Calculated properties

CrMnFe2 (Immm) by r2SCAN => Cr 3d electron count per atom (filled states) 5.1, occupied Cr 3d band center relative to the Fermi level -2.97 eV, Mn 3d electron count per atom (filled states) 5.7, occupied Mn 3d band center relative to the Fermi level -2.82 eV, Fe 3d electron count per atom (filled states) 6.7, occupied Fe 3d band center relative to the Fermi level -2.80 eV
LiScW2O8 (C2/c) by r2SCAN => Sc 3d electron count per atom (filled states) 1.1, centre of gravity of the occupied Sc 3d states with respect to the top of the valence band -2.78 eV, W 5d electron count per atom (filled states) 3.0, centre of gravity of the occupied W 5d states with respect to the top of the valence band -3.95 eV, O 2p electron count per atom (filled states) 4.9, centre of gravity of the occupied O 2p states with respect to the top of the valence band -2.19 eV